Simulation summary

r²SCAN, with a core hole predicts that cubic In$_{2}$O (space group #205) has a mean O 1s core-level binding energy from core-hole calculations of 527.69 eV and a range of O 1s core-level binding energies across sites of 0.00 eV.